Computed values

- BaKAs (F-43m, No. 216): LDA conventional cell volume (Z = 4) 439.7 Å³
- Li<sub>2</sub>CsCl<sub>3</sub> (P-4m2, No. 115): r²SCAN conventional cell volume 151.9 Å³, number of formula units Z 1
- Cu<sub>16</sub>Mg<sub>8</sub>Ge<sub>7</sub>IrTe<sub>32</sub> (C2, No. 5): r2SCAN+rVV10 unit cell volume 3571 Å³, number of formula units Z 2, volume per atom 27.90 Å³
- KSbSe<sub>2</sub> (R-3m, No. 166): PET-OMat-S+D3(BJ) (machine-learned potential) unit cell volume (hexagonal axes) 343.2 Å³, number of formula units Z 3